Q: What does DFT (LDA) give for cubic Laves phase Pt2La?
A: The unit cell volume is 455.2 Å³, the number of atoms in the cell is 24 and the volume per atom is 18.97 Å³.

Q: What does DFT-r2SCAN give for LiYSiO4 [P21/c]?
A: The unit cell volume (28 atoms) is 331.8 Å³ and the volume per atom is 11.85 Å³.

Task: estimate the DFT-r2SCAN result for V3Ir5 [Cmmm].
Answer: unit cell volume 220.8 Å³, number of formula units Z 2 and volume per atom 13.80 Å³

Q: What does PET-OMAD-S (machine-learned potential) give for Ga5 In2 P1 Sb6 [R3m, No. 160]?
A: The unit cell volume (hexagonal axes) is 1215 Å³ and the number of formula units Z is 3.

Task: estimate the DFT-r2SCAN result for Ca3 Ga1 O1 [Pm-3m, No. 221].
Answer: unit cell volume 108.5 Å³, number of atoms in the cell 5 and volume per atom 21.69 Å³

Q: What does DFT-PBE give for Co6 Ge6 Lu1 [P6/mmm, No. 191]?
A: The unit cell volume is 174.8 Å³, the number of atoms in the cell is 13 and the volume per atom is 13.44 Å³.

Q: What does DFT-r2SCAN give for Co2 Ni1 Te4 [Fd-3m, No. 227]?
A: The unit cell volume (56 atoms) is 1174 Å³.

Task: estimate the r2SCANh result for Al2 Li2 Si1 Te6 [Cc, No. 9].
Answer: unit cell volume 1379 Å³, number of formula units Z 4 and volume per atom 31.34 Å³

Q: What does r2SCAN+rVV10 give for As1 B1 Ga1 P1 [R3m, No. 160]?
A: The unit cell volume (hexagonal axes, Z = 3) is 202.0 Å³.

Task: estimate the r2SCAN+U result for Fe1 Mg14 O16 Zn1 [Pmmm, No. 47].
Answer: unit cell volume 300.5 Å³ and number of atoms in the cell 32

Q: What does DFT-r2SCAN give for O1 Sn2 Ti6 [Fm-3m, No. 225]?
A: The unit cell volume is 576.7 Å³ and the number of formula units Z is 4.

Q: What does PET-OMAD-S (machine-learned potential) give for Ga6Al2As5Sb3 [R3m]?
A: The unit cell volume (hexagonal axes) is 1200 Å³, the number of formula units Z is 3 and the volume per atom is 25.01 Å³.

Task: estimate the DFT-PBEsol result for MnCo3Ga2 [P-3m1].
Answer: unit cell volume 137.3 Å³, number of formula units Z 2 and volume per atom 11.44 Å³

Task: estimate the DFT-r2SCAN result for YScIn2 [Fm-3m].
Answer: unit cell volume 390.2 Å³ and number of formula units Z 4

Task: estimate the r2SCAN+rVV10 result for tetragonal CsSrCl3.
Answer: unit cell volume 346.2 Å³, number of atoms in the cell 10 and volume per atom 34.62 Å³

Task: estimate the DFT-r2SCAN result for Ni2 Te1 [P63/mmc, No. 194].
Answer: unit cell volume 93.09 Å³, number of formula units Z 2 and volume per atom 15.52 Å³

Task: estimate the r2SCAN+SOC result for Mo4 Pt3 Rh1 [Amm2, No. 38].
Answer: unit cell volume 239.0 Å³ and number of atoms in the cell 16

Q: What does DFT-PBE give for ZrTi3N4 [I4/mmm]?
A: The unit cell volume is 332.4 Å³ and the number of formula units Z is 4.

Task: estimate the DFT-r2SCAN result for Cd1 Pt1 Zr4 [P4/mmm, No. 123].
Answer: unit cell volume (Z = 1) 127.6 Å³ and volume per atom 21.26 Å³

Task: estimate the DFT-PBEsol result for Mg6ZnSe3Te4 [R3m].
Answer: unit cell volume (hexagonal axes, 42 atoms) 1235 Å³

Q: What does MACE-MPA-0 (machine-learned potential) give for Co1 Ir2 W1 [P4/mmm, No. 123]?
A: The unit cell volume is 55.16 Å³ and the number of formula units Z is 1.

Task: estimate the DFT-HSE06 result for Al1 Ga5 N6 [Cmmm, No. 65].
Answer: unit cell volume 219.5 Å³ and number of formula units Z 2

Task: estimate the DFT-r2SCAN result for Ru5 Sc1 Zr4 [P4/mmm, No. 123].
Answer: unit cell volume (Z = 1) 171.6 Å³

Q: What does DFT-r2SCAN give for Cu1 Mn1 Zn6 [P4/mmm, No. 123]?
A: The unit cell volume is 108.1 Å³ and the number of atoms in the cell is 8.